First-principles data

[Boltzmann transport with scattering in proportion to the density of states (r2SCAN's bands fitted to HSE06's, with spin-orbit coupling)] ScWB4 (space group No. 55), temperature: 600, bands: hse06, doping: 20: Seebeck coefficient with 10²⁰ electrons per cm³ at 600 K, with scattering in proportion to the density of states = -229 μV/K, Seebeck coefficient with 10²⁰ holes per cm³ at 600 K, with scattering in proportion to the density of states = 139 μV/K